First-principles data

Crystal  Symmetry  System  Functional  Remark  Result  experiment
NaGeBr$_3$  R3c, #161  -  HSE  -  calculated smallest valence-to-conduction band separation at the same k-point 2.84 eV; calculated E$_g$^SOC 2.72 eV  -
ordered Mg$_{0.25}$Hg$_{0.25}$Zn$_{0.5}$S  I$\bar{4}$2m, #121  -  HSE  -  calculated smallest valence-to-conduction band separation at the same k-point 2.66 eV; calculated E$_g$^SOC 2.64 eV; density ρ 4.57 g/cc; energy above the convex hull of competing phases 18 meV atom⁻¹  -
Ce$_2$LiN$_3$  Immm, #71  -  HSE  -  calculated smallest valence-to-conduction band separation at the same k-point 2.35 eV; calculated E$_g$^SOC 1.94 eV  -
DyCu3S3  R-3  -  HSE  4f levels left out  calculated smallest valence-to-conduction band separation at the same k-point 2.50 eV; calculated E$_g$^SOC 2.18 eV  DyCu3S3 (trigonal, P-3): band gap 1.6 eV (conductivity)
SiSe  Cmc21  -  HSE  -  calculated smallest valence-to-conduction band separation at the same k-point 1.14 eV  -
Bi$_2$PdCs$_2$  Cmcm, #63  -  HSE  -  calculated smallest valence-to-conduction band separation at the same k-point 1.30 eV; calculated E$_g$^SOC 0.85 eV; calculated minimum direct band gap with spin-orbit coupling 0.96 eV  -
C$_{10}$H$_6$Cl$_6$CuN$_2$  C2/c, #15  -  r²SCAN+rVV10  -  calculated smallest valence-to-conduction band separation at the same k-point 1.42 eV  -
matlockite-type SrClF  -  -  HSE  -  calculated smallest valence-to-conduction band separation at the same k-point 7.36 eV  -
ordered Cd$_{0.2}$Zn$_{0.8}$O  Cmc2$_1$, #36  -  HSE06+D3  -  calculated smallest valence-to-conduction band separation at the same k-point 2.14 eV; calculated E$_g$^SOC 2.13 eV; density ρ 6.08 g/cc; energy above the convex hull of competing phases 22 meV atom⁻¹  -
CrLi$_3$F$_6$  Pna2$_1$, #33  -  r²SCAN+U  -  calculated smallest valence-to-conduction band separation at the same k-point 4.27 eV  -
ordered Mg$_{0.25}$Cd$_{0.5}$Zn$_{0.25}$Se  I$\bar{4}$, #82  -  HSE  -  calculated smallest valence-to-conduction band separation at the same k-point 2.23 eV; calculated E$_g$^SOC 2.10 eV; calculated minimum direct band gap with spin-orbit coupling 2.10 eV  -
PbBaNa$_2$Br$_6$  R3, #146  -  HSE  -  calculated smallest valence-to-conduction band separation at the same k-point 4.81 eV; calculated E$_g$^SOC 3.97 eV; calculated minimum direct band gap with spin-orbit coupling 4.07 eV  -
LiGdHfO4  Pnnm  -  r²SCAN+rVV10  -  calculated smallest valence-to-conduction band separation at the same k-point 4.59 eV  -
NpSrLi$_2$Se$_4$  P2/m, #10  -  HSE  -  calculated smallest valence-to-conduction band separation at the same k-point 2.05 eV  -
Ba$_2$C$_3$  C2/m, #12  -  HSE  -  calculated smallest valence-to-conduction band separation at the same k-point 0.79 eV; calculated E$_g$^SOC 0.80 eV  -
PuNiBiO$_6$  P$\bar{3}$1c, #163  -  HSE  -  calculated smallest valence-to-conduction band separation at the same k-point 2.06 eV  -
Y$_2$ErLi$_3$Te$_6$  C2/m, #12  -  HSE  4f levels left out  calculated smallest valence-to-conduction band separation at the same k-point 2.25 eV; calculated E$_g$^SOC 1.31 eV; calculated minimum direct band gap with spin-orbit coupling 2.13 eV  -
FrNpTe2  P63/mmc  -  HSE  -  calculated smallest valence-to-conduction band separation at the same k-point 1.69 eV  -
CsK5Ru2O9  Pnma  -  HSE  -  calculated smallest valence-to-conduction band separation at the same k-point 2.06 eV  -
Bi2WO6  Pca21  on the r2SCAN structure  GLLB-SC  -  calculated smallest valence-to-conduction band separation at the same k-point 3.52 eV  -
BaZnSe$_2$O$_6$  P2$_1$/c, #14  -  HSE  -  calculated smallest valence-to-conduction band separation at the same k-point 5.34 eV  -
Er$_2$Mo$_3$O$_{10}$(SeO$_3$)$_2$·H$_2$O  P2$_1$/m, #11  -  HSE  4f levels left out  calculated smallest valence-to-conduction band separation at the same k-point 2.64 eV  -
ZnIBr$_2$  P1, #1  -  HSE  -  calculated smallest valence-to-conduction band separation at the same k-point 2.90 eV; calculated E$_g$^SOC 2.66 eV; calculated minimum direct band gap with spin-orbit coupling 2.68 eV  -
CdSe$_6$Br$_2$  C2/m, #12  -  HSE  -  calculated smallest valence-to-conduction band separation at the same k-point 2.24 eV; calculated E$_g$^SOC 2.08 eV  -